DFT results

Within r2SCAN meta-GGA, Bi2VO5 (space group Cmc21) is found to have an atomic volume of 15.4 Å3/atom.

tetragonal Ga1 In2 Mg1 (space group P4/mmm, No. 123) was studied in r2SCAN meta-GGA, where its stiffness matrix element C11 equals 68.4 GPa, its stiffness matrix element C12 equals 37.8 GPa, its stiffness matrix element C13 equals 40.0 GPa, its stiffness matrix element C33 equals 65.6 GPa, its stiffness matrix element C44 equals 10.7 GPa and its stiffness matrix element C66 equals 13.7 GPa.

Within a dielectric-dependent hybrid + spin-orbit coupling, a NaTaO3/AgTaO3 heterostructure, (001) orientation, at the in-plane lattice constant of SrHf0.25Ti0.75O3 (remark: this method failed a lab check: barrier for electrons) is found to have a conduction band offset of AgTaO3 with respect to NaTaO3 of -0.148 eV.

tetragonal Ca1 Pt2 Sc1 Ti1 (space group I-4m2, No. 119) was studied in PBEsol+DMFT, where its maximum dynamically screened moment of a d shell in the paramagnetic state equals 0.294 Bohr magnetons, its instantaneous d-shell moment (maximum over sites) equals 1.652 Bohr magnetons and its mass enhancement m*/m equals 1.147.